DFT results

Within r²SCAN with HSE06 band edges, Ga on Ge's site in type-II clathrate Ge (Fd-3m) (site 96g at 0.07 0.07 0.37) is found to have an acceptor ionization energy (0/−) of 0.26 eV and an E_CBM - E(0/−) of 1.16 eV. As measured, Ge (diamond, Fd-3m) has a defect level above the valence band of 0.0108 eV (for Ga, acceptor, substitutional). F on O's site in AgCuGa2O4 (P-6m2) (site 2g at 0 0 0.18) was studied in HSE, where its E(+/0) - E_VBM equals 1.58 eV and its donor ionization energy (+/0) equals 0.06 eV. Cl on F's site in Sn3F8 (P21/c) (site 4e at 0.31 0.04 0.14) was studied in r²SCAN+rVV10 with HSE06 band edges (remark: further charges may be stable), where its E(+/0) - E_VBM equals 1.29 eV and its donor ionization energy (+/0) equals 3.21 eV. Within r²SCAN+rVV10 with HSE06 band edges, Mg at the Ga position in Ag2Ga2Te3Se (C2) is found to have an acceptor ionization energy (0/−) of 0.03 eV and an E_CBM - E(0/−) of 1.23 eV. Within r²SCAN, a Si–Hf defect pair (Si_Zr–Hf_Zr) in baddeleyite (ZrO2) is found to have an E(+/0) - E_VBM of 0.14 eV and an acceptor ionization energy (0/−) of 3.94 eV. Within r²SCAN with HSE06 band edges, interstitial Cu in LaCuSe2 (P21/c) is found to have an E(+/−) - E_VBM of 1.61 eV and an E_CBM - E(+/−) of 0.12 eV. Sr on Ag's site in AgZnInSe3 (Cm) was studied in r²SCAN+rVV10 with HSE06 band edges, where its E(+/0) - E_VBM equals 0.94 eV and its donor ionization energy (+/0) equals 0.01 eV. Within DD-RSH-CAM, an O vacancy in Ga2Si2O7 (P2_1/c) (Wyckoff position 4e at (0.3, 0.51, 0.15)) (remark: further charges may be stable) is found to have an E(2+/0) - E_VBM of 4.92 eV and an E_CBM - E(2+/0) of 3.11 eV.